According to r2SCAN, F1 H2 K3 (space group P-3m1) has a lowest zone-center optical phonon frequency (negative if imaginary) of 75.43 1/cm, a mean electronic dielectric constant ε_∞ of 2.353, a direction-averaged n(0) of 1.534 and a n_e − n_o of -0.012.
At the r2SCAN level, CuAlCl4 (space group I-4) shows a lowest zone-center optical phonon frequency (negative if imaginary) of 59.42 1/cm, a mean electronic dielectric constant ε_∞ of 2.878, a direction-averaged n(0) of 1.697 and a n_e − n_o of 0.037.
At the r2SCAN level, CsAcTe2 (space group P63/mmc) shows a lowest zone-center optical phonon frequency (negative if imaginary) of 22.55 1/cm, a mean electronic dielectric constant ε_∞ of 5.013, a direction-averaged n(0) of 2.239 and a n_e − n_o of -0.202.
At the r2SCAN level, VIr intermetallic (space group P4/mmm) (using the VNi cell parameters) shows a lowest zone-center optical phonon frequency (negative if imaginary) of 245.4 1/cm.
At the PET-OMAD-S (machine-learned potential) level, tantalum hafnium aluminum boride (TaHf2AlB8) (space group P6/mmm) shows a lowest zone-center optical phonon frequency (negative if imaginary) of 73.45 1/cm.
According to r2SCAN, CaLaLuZn intermetallic (space group I4/mmm) has a lowest zone-center optical phonon frequency (negative if imaginary) of 52.53 1/cm.
At the Stillinger-Weber (force field) level, Cd3 S1 Te4 Zn2 (space group R3m) shows a lowest zone-center optical phonon frequency (negative if imaginary) of 32.84 1/cm.
According to MACE-MPA-0 (machine-learned potential), Ba3HfZr2O9 (space group P-3m1) (+3.38% shear strain between [0001] and [11-20]) has a lowest zone-center optical phonon frequency (negative if imaginary) of 79.60 1/cm.
At the PBEsol level, magnesium yttrium tin nitride (Mg2YSnN) (space group P4/mmm) shows a lowest zone-center optical phonon frequency (negative if imaginary) of 106.7 1/cm.
At the HSE06 level, sodium thallium indium bromide (Na2TlInBr4) (space group P2/m) shows a lowest zone-center optical phonon frequency (negative if imaginary) of 28.73 1/cm.
At the HSE06 level, C1 N1 Nb2 Ta2 (space group P3m1) shows a lowest zone-center optical phonon frequency (negative if imaginary) of 75.87 1/cm.
At the rVV10 level, Ge2As2Te5 (space group P-3m1) (-0.8% biaxial strain in the (10-10) plane) shows a lowest zone-center optical phonon frequency (negative if imaginary) of -80.01 1/cm.